Within HSE06 hybrid DFT, SnRb4P2 (space group R-3m) is found to have a unit cell volume (hexagonal axes, Z = 3) of 879.4 Å³.
Within RPBE, LiMgPO4 (space group Pnma) is found to have a volume of the unit cell of 301.6 Å³ and a number of formula units Z of 4.